First-principles data

TiPtCu4 [F-43m] ([110], [001] shear strain component = +3%) was studied in EAM (force field) (remark: without LO-TO splitting), where its maximum zone-center phonon frequency (no LO-TO splitting) equals 410 cm⁻¹.
Within DFT-r2SCAN, ZrRhP [P21/m] is found to have a formation enthalpy of -1.38 eV per atom.
Within r2SCAN+rVV10, a self-localized hole in SrCa8As6 [R-3] (remark: no self-trapped carrier was found) is found to have an energy gain of the trapped state over the delocalized state of 0.00 eV.
Within r2SCAN with HSE06 band edges, 6H-SiC(0001) with a TiPt3 overlayer (remark: this method failed its lab check) is found to have an Ec − EF at the interface of 1.73 eV and an EF − Ev at the interface of 1.18 eV.